DFT results

Q: What does r²SCAN with hybrid band edges give for amorphous Si0.6Al0.4O0.72N0.72 on 4H-SiC (remark: a learned potential made the glass)?
A: The ΔEv (barrier for holes from 4H-SiC into Si0.6Al0.4O0.72N0.72) is 0.904 eV.

Q: What does r²SCAN and r²SCAN+rVV10 give for CsCdAuS2 (Cmme)?
A: The static εr is 9.6.

Task: estimate the DFT (r2SCAN) result for the neutral hydrogen interstitial in beryllium oxide (BeO) (P63/m, No. 176) (36-site supercell, μ_Be at the Be-rich limit).
Answer: ΔEf 2.43 eV

Q: What does DFT (r2SCAN) give for Ba2Ni4Ga3Si (P-4m2)?
A: The principal component of the electric field gradient at the barium site is -9.16 ×10²¹ V/m², the EFG asymmetry parameter η at the Ba site is 0.13, the Ba quadrupolar coupling magnitude is 52.3 MHz, the highest pure quadrupole resonance frequency of barium is 26.2 MHz, the principal component of the electric field gradient at the silicon site is -2.15 ×10²¹ V/m² and the EFG asymmetry parameter η at the Si site is 0.00.

Task: estimate the DFT (r2SCAN) result for silver copper selenide (Ag5CuSe4) (Immm, No. 71).
Answer: colour parameter L* 58, CIELAB a* (+ red, − green) -3, CIE 1976 b* coordinate -8 and CIELAB chroma C* 8

Q: What does DFT (r2SCAN) give for ScPd9In2 (P4/mmm)?
A: The unscreened Drude ħω_p is 4.29 eV, the minimum Drude plasma frequency over polarization directions is 3.48 eV, the solar energy absorption of an opaque layer is 39 %, the daylight transmittance of a 10 nm film is 15 %, the width of the hyperbolic frequency range is 0.00 eV and the absorptive part ε2 of the interband dielectric function averaged from 800 to 2500 nm is 35.

Q: What does r²SCAN+rVV10 give for C14H10CoN8O2 (C2/m)?
A: The n-type DOS effective mass is 11 m0, the electron effective density of states (Nc) at 300 K is 9.3e+20 cm^-3, the gap to the next-higher conduction band in the same spin channel is 0.78 eV, the hole density-of-states effective mass is 13 m0, the effective density of states in the valence band at 300 K is 1.1e+21 cm^-3 and the VB1–VB2 splitting in the spin channel of the VBM is 0.14 eV.

Task: estimate the DFT (r2SCAN) result for Mg6In2Sn (P42/mnm).
Answer: mean Bader atomic volume of magnesium 11.9 Å³, mean Bader atomic volume of indium 46.2 Å³ and mean Bader atomic volume of tin 41.3 Å³